Calculated properties

| Formula | Symmetry | Functional | Result |
|---|---|---|---|
| NaZnSiO3(OH) | P212121 | r²SCAN | electron Frohlich coupling 2.62; electron polaron binding 161 meV; electron polaron mass 0.77 m_e; hole Frohlich coupling 6.38; mean longitudinal polar phonon 59 meV |
| C<sub>12</sub>H<sub>12</sub>F<sub>4</sub>O<sub>8</sub>Zn | P-1 | r2SCAN+rVV10 and r2SCAN | electron Frohlich coupling 4.30; electron polaron binding 248 meV; hole Frohlich coupling 10.7; mean longitudinal polar phonon 55 meV |
| Bi<sub>2</sub>OSe<sub>2</sub> | Cmc2<sub>1</sub> | r2SCAN+rVV10 and r2SCAN | electron Frohlich coupling 0.894; electron polaron binding 24 meV; electron polaron mass 0.38 m_e; hole Frohlich coupling 1.22; hole polaron binding 32 meV; hole polaron mass 0.79 m_e |
| K<sub>2</sub>PdP<sub>2</sub> | Cmcm | r2SCAN+rVV10 and r2SCAN | electron Frohlich coupling 1.79; electron polaron binding 35 meV; electron polaron mass 1.8 m_e; hole Frohlich coupling 2.26; hole polaron binding 47 meV; hole polaron mass 1.7 m_e |
| AgNb(PO<sub>4</sub>)<sub>2</sub> | C2/m | r²SCAN | electron Frohlich coupling 4.22; electron polaron binding 301 meV; mean longitudinal polar phonon 71 meV |
| scheelite-type potassium periodate | - | r²SCAN | electron Frohlich coupling 3.68; electron polaron binding 131 meV; electron polaron mass 1.7 m_e; hole Frohlich coupling 15.8; mean longitudinal polar phonon 34 meV |
| Sb<sub>2</sub>TeS<sub>2</sub> | C2/m | r2SCAN+rVV10 and r2SCAN | electron Frohlich coupling 0.919; electron polaron binding 20 meV; electron polaron mass 0.49 m_e; mean longitudinal polar phonon 21 meV |
| Li<sub>5</sub>ReO<sub>6</sub> | C2/m | r²SCAN | electron Frohlich coupling 3.43; electron polaron binding 290 meV; electron polaron mass 3.9 m_e; mean longitudinal polar phonon 81 meV |
| bismuth selenide | P2<sub>1</sub>/m | r2SCAN+rVV10 and r2SCAN | electron Frohlich coupling 0.656; electron polaron binding 12 meV; electron polaron mass 0.19 m_e; hole Frohlich coupling 1.63; hole polaron binding 30 meV; hole polaron mass 1.3 m_e |
| RbHf2(PO4)3 | R-3c | r²SCAN | electron Frohlich coupling 5.60; hole Frohlich coupling 6.07; mean longitudinal polar phonon 64 meV |
| YAl<sub>2</sub>N<sub>3</sub> | Cmc2<sub>1</sub> | r²SCAN | electron Frohlich coupling 1.29; electron polaron binding 102 meV; electron polaron mass 0.80 m_e; hole Frohlich coupling 1.89; hole polaron binding 151 meV; hole polaron mass 2.0 m_e |
| CaHf<sub>2</sub>TeO<sub>8</sub> | Cmmm | r²SCAN | electron Frohlich coupling 2.49; electron polaron binding 185 meV; electron polaron mass 1.4 m_e; hole Frohlich coupling 4.06; hole polaron binding 308 meV; hole polaron mass 6.0 m_e |